Simulation summary

NdRhO3(100) with a TaB2(10-11) overlayer was studied in r²SCAN+rVV10, where its shortest distance across the interface equals 1.42 Å and its interface dipole (ID) equals 0.14 eV.
Hg3GeO4 (P1) was studied in r²SCAN+rVV10, where its hull distance equals 55 meV/atom, its cohesive energy of the solid equals 3.09 eV/atom, its crystallographic density Dx equals 9.02 g/cc and its formation energy E_f calculated with spin–orbit coupling (SOC) equals -0.882 eV/atom.
RhAsSe (Pca21) was studied in r²SCAN shifted to the HSE06 gap, where its n(0) equals 4.04, its optical dielectric constant equals 16.3, its n(589 nm) equals 5.55, its optical anisotropy Δn in the long-wavelength limit equals 0.012, its birefringence (λ = 589 nm) equals 0.110 and its photon energy at which the direct absorption coefficient reaches 1 μm⁻¹ equals 2.01 eV.
The point defect Se(i) in ordered MgTe0.5Se0.5 (Cm) was studied in r²SCAN+rVV10 with HSE06 band edges, where its (0/-) defect level above the top of the valence band equals 2.23 eV, its (0/-) defect level below the bottom of the conduction band equals 0.79 eV, its (-/2-) defect level above the top of the valence band equals 2.32 eV and its (-/2-) defect level below the bottom of the conduction band equals 0.69 eV.